Simulation summary

r2SCAN+rVV10 run on NaMg₄Ag₃Sb₄ (P4̄3m) finished: crystal density = 5.64 g/cm3, energy relative to the most stable decomposition products = 67 meV atom⁻¹, cohesive energy = 2.72 eV atom⁻¹
r²SCAN run on Sr₂PtInGaAs₃ (P3m1) finished: crystal density = 6.30 g/cm3, energy relative to the most stable decomposition products = 70 meV atom⁻¹, cohesive energy = 3.79 eV atom⁻¹, DOS(EF) = 0.31 per eV per atom
r²SCAN run on Os₂TaAl (Fm3̄m) finished: crystal density = 16.49 g/cm3, energy relative to the most stable decomposition products = -185 meV atom⁻¹, cohesive energy = 7.60 eV atom⁻¹, DOS(EF) = 0.03 per eV per atom
r²SCAN run on Tl₂Ta₃O₆(TeO₃)F₃ (P2₁3) finished: crystal density = 7.47 g/cm3, energy relative to the most stable decomposition products = -3 meV atom⁻¹, cohesive energy = 5.80 eV atom⁻¹
r²SCAN run on KOsBeH₇ (P1̄) finished: crystal density = 3.66 g/cm3, energy relative to the most stable decomposition products = -62 meV atom⁻¹, cohesive energy = 3.16 eV atom⁻¹
PBEsol run on ZnAsP (Cm) finished: crystal density = 5.527 g/cm3, mean NN distance = 2.517 Å, cell length a = 5.983 Å, unit-cell edge length b = 3.442 Å, c-axis length = 5.364 Å, β (conventional cell) = 111.3 degrees
PBEsol run on Cd4Cu2S5O (C2/m) finished: crystal density = 5.873 g/cm3, mean NN distance = 2.305 Å, cell length a = 5.557 Å, unit-cell edge length b = 14.09 Å, c-axis length = 5.512 Å, β (conventional cell) = 99.20 degrees
r²SCAN run on Nb3MnC (P4/nmm) finished: crystal density = 7.73 g/cm3, cohesive energy = 6.26 eV atom⁻¹, DOS(EF) = 0.494 per eV per atom
r2SCAN+rVV10 run on Zn₀.₇₁Ga₀.₁₉Sn₀.₁O₁.₁₉₅ glass (remark: a learned potential made the glass) finished: mass per unit volume = 5.594 g/cm3, Young's modulus of elasticity = 98.350 GPa, cation coordination number (mean) = 4.399, mean bond distance = 1.977 Å, energy of formation ΔEf = -1.671 eV atom⁻¹
r2SCAN+rVV10 run on Ti₀.₆₁Nb₀.₃₉O₂.₁₉₅ glass (remark: a learned potential made the glass) finished: mass per unit volume = 4.191 g/cm3, Young's modulus of elasticity = 95.292 GPa, cation coordination number (mean) = 5.624, mean bond distance = 1.942 Å, energy of formation ΔEf = -3.098 eV atom⁻¹
r2SCAN+rVV10 run on Ga₀.₅₉Sn₀.₄₁O₁.₇₀₅ glass (remark: a learned potential made the glass) finished: mass per unit volume = 5.949 g/cm3, Young's modulus of elasticity = 127.641 GPa, cation coordination number (mean) = 5.166, mean bond distance = 1.976 Å, energy of formation ΔEf = -1.889 eV atom⁻¹
r2SCAN+U run on TiV₂O₆ (P1̄) finished: crystal density = 3.89 g/cm3, energy relative to the most stable decomposition products = 8 meV atom⁻¹
r2SCAN+rVV10 run on CaCuScTe₃ (Cmcm) finished: crystal density = 5.61 g/cm3
r2SCAN+rVV10 run on aluminum silicon zirconium hafnium oxynitride glass (Si/(Al+Si+Zr+Hf) = 0.24, Zr/(Al+Si+Zr+Hf) = 0.14, Hf/(Al+Si+Zr+Hf) = 0.12, N/(N+O) = 0.09) (remark: a learned potential made the glass) finished: volumetric mass density = 4.14 g/cm3
r2SCAN+U run on MgCrO₄ (magnesium chromate) (Cmcm) finished: crystal density = 3.22 g/cm3, energy relative to the most stable decomposition products = -82 meV atom⁻¹
r²SCAN run on CeIr₂Zn₂₀ (Fd3̄m) finished: crystal density = 8.62 g/cm3
r²SCAN run on CrGeN₂ (P6₃/mmc) finished: crystal density = 6.272 g/cm3, mean NN distance = 1.935 Å, cell length a = 2.768 Å, c-axis length = 12.18 Å, mean bond length between the Cr site and its 6 nearest neighbours = 1.949 Å
r²SCAN run on RbKLiAlF₆ (Pnma) finished: crystal density = 3.58 g/cm3, energy relative to the most stable decomposition products = 13 meV atom⁻¹, cohesive energy = 4.67 eV atom⁻¹
r2SCAN+rVV10 run on Te₂S (Fdd2) finished: crystal density = 4.58 g/cm3, energy relative to the most stable decomposition products = 107 meV atom⁻¹, cohesive energy = 2.59 eV atom⁻¹
r2SCAN+rVV10 run on amorphous Si82B11Al7 oxide (remark: a learned potential made the glass) finished: mass per unit volume = 2.196 g/cm3, Young's modulus of elasticity = 61.875 GPa, cation coordination number (mean) = 3.897, mean bond distance = 1.606 Å, energy of formation ΔEf = -2.935 eV atom⁻¹
r²SCAN run on ordered Mg₀.₅Zn₀.₅SnAs₂ (I4̄) finished: crystal density = 4.917 g/cm3, mean NN distance = 2.532 Å, cell length a = 5.965 Å, c-axis length = 11.90 Å, mean bond length between the Zn site and its 4 nearest neighbours = 2.482 Å
PBEsol run on ordered MnGaAl₀.₅In₀.₅ (Pmm2), Pmm2 atomic arrangement with 0% mixed pairs finished: crystal density = 6.527 g/cm3, mean NN distance = 2.501 Å
r²SCAN run on La₅GaTi₄O₁₇ (Pnnm) finished: crystal density = 6.05 g/cm3, energy relative to the most stable decomposition products = 12 meV atom⁻¹, cohesive energy = 6.82 eV atom⁻¹
r²SCAN run on Si (Ia-3), -0.8% biaxial strain in the (001) plane finished: crystal density = 2.577 g/cm3, mean NN distance = 2.312 Å, shortest center-to-vertex distance in the Si coordination polyhedron = 2.312 Å, longest Si–neighbour distance in the first coordination sphere = 2.387 Å, strain perpendicular to the (001) plane = 0.319 %; vs lab value: Si (Si-III (gamma), cubic, Ia-3): density = 2.559 g/cm³ (metastable, after pressure release)